orthorhombic CrBa₃N₄ [No. 62] by r²SCAN -> hole mass along the a-axis 1.3 m_0, effective hole mass parallel to b 2.1 m_0, hole effective mass along [001] 4.2 m_0
NiCr2O4 [Fd-3m] by DFT-LDA -> total magnetic moment per atom 0.14 μB per atom [observed: saturation moment per atom = 0.043 μB (spinel)]
tetragonal AmLi₃O₄ [No. 139] by r2SCAN shifted to the HSE06 gap -> direct absorption onset at α = 1 μm⁻¹ 3.20 eV, calculated absorption onset relative to the band gap 0.12 eV, direct absorption onset at α = 10 μm⁻¹ 3.38 eV, optical absorption coefficient for vertical transitions at a wavelength of 589 nm 0.00 per μm, theoretical maximum power conversion efficiency of a 0.5 μm thick solar cell from direct absorption 2.3 %
tetragonal TaAlO₄ [No. 109], O vacancy defect (VO), site 8b at 0 0.2 0.25 by DD-RSH-CAM (remark: further charges may be stable) -> (2+/+) charge transition level above the VBM 4.19 eV, (2+/+) charge transition level below the CBM 1.36 eV, (+/0) charge transition level above the VBM 4.97 eV, (+/0) charge transition level below the CBM 0.58 eV
film of Nb (110) on MgF₂ (100) by r2SCAN+rVV10 (remark: this method failed a lab check: a work of adhesion's change between two substrates) -> W_sep 0.67 J m⁻², work of adhesion Wad (at most 2γ_metal) 0.67 J m⁻², contact angle θ 137 degrees
orthorhombic Zn₂RhY₃ [No. 65] by r²SCAN -> elastic stiffness constant C44 34.8 GPa, elastic stiffness constant C55 36.6 GPa, elastic stiffness constant C66 34.4 GPa
tetragonal InCuTi₂ [No. 123] by r2SCAN+rVV10 -> atomic volume 16.6 Å³ per atom
cubic BiBaN₃ [No. 221] by MACE-MPA-0 (machine-learned potential) -> E_form 0.72 eV atom⁻¹
tetragonal Mg₂BaGe₂ [No. 129] by r²SCAN -> interband ε2 at 0.5 eV 21, interband ε2 at 0.75 eV 10, interband ε2 at 1 eV 6.2, interband ε2 at 1.25 eV 4.6, interband ε2 at 1.5 eV 5.0, interband ε2 at 2 eV 9.7
tetragonal CuPd₃Zr₂ [No. 99] by r²SCAN -> median phonon energy weighted by contribution to the resistivity at 77 K 11 meV
monoclinic Sn₃Cu₇ [No. 12] by GGA-PBEsol -> E_form 0.07 eV atom⁻¹
monoclinic MoWMg₂O₆ [No. 14] by r2SCAN+U -> E_form -2.41 eV atom⁻¹